DFT results

| crystal | space group | method | result |
|---|---|---|---|
| CoIrPt14 | Amm2 | DFT-r2SCAN | energy above the ground-state hull 63 meV per atom; energy of cohesion 5.69 eV/atom; total density of states (TDOS) at EF 1.39 per eV per atom; unenhanced Sommerfeld coefficient γ 52.5 mJ/(mol K²); density ρ 20.5 g/cm³; formation energy with SOC 0.022 eV/atom |
| Ni5Al2 | R-3m | PBEsol+DMFT | Sommerfeld constant 13.041 mJ/(mol K²) |